crystal	space group	functional	net magnetic moment μ [Bohr magnetons per atom]
tetragonal NaNiTe	P4/nmm	r2SCAN+rVV10	0.00